Within DFT-r2SCAN, rhombohedral MnCuTeS in R3m (at 300 K) is found to have a median MFP of heat-carrying phonons of 56 nm, a median group velocity v_g of the heat carriers of 1.7 km/s and a median heat-carrier lifetime of 33 ps. Sr6GaRu2O12 in C2/m (at 600 K) was studied in DFT-r2SCAN, where its median MFP of heat-carrying phonons equals 12 nm, its median group velocity v_g of the heat carriers equals 3.1 km/s and its median heat-carrier lifetime equals 4.0 ps. RbBa4Sb3O in I4/mcm (at 600 K) was studied in r2SCAN+rVV10, where its median MFP of heat-carrying phonons equals 9.2 nm, its median group velocity v_g of the heat carriers equals 1.7 km/s and its median heat-carrier lifetime equals 5.6 ps. CsTiBr3 in C2/m (at 300 K) was studied in r2SCAN+U+rVV10, where its median MFP of heat-carrying phonons equals 3.7 nm, its median group velocity v_g of the heat carriers equals 1.4 km/s and its median heat-carrier lifetime equals 2.3 ps. Within DFT-r2SCAN, monoclinic BaMoO₆Se in P2₁/c (at 300 K) is found to have a median MFP of heat-carrying phonons of 6.8 nm, a median group velocity v_g of the heat carriers of 1.9 km/s and a median heat-carrier lifetime of 3.6 ps. Within DFT-r2SCAN, monoclinic BP₃N₆ in P2₁/c (at 300 K) is found to have a median MFP of heat-carrying phonons of 400 nm, a median group velocity v_g of the heat carriers of 6.0 km/s and a median heat-carrier lifetime of 56 ps. Within DFT-r2SCAN, Ba2SrIrO6 in C2/m (at 300 K) is found to have a median MFP of heat-carrying phonons of 2.6 nm, a median group velocity v_g of the heat carriers of 2.0 km/s and a median heat-carrier lifetime of 1.7 ps. rhombohedral VCrGa₂O₆ in R3 (at 300 K) was studied in r2SCAN+U, where its median MFP of heat-carrying phonons equals 40 nm, its median group velocity v_g of the heat carriers equals 4.1 km/s and its median heat-carrier lifetime equals 8.8 ps.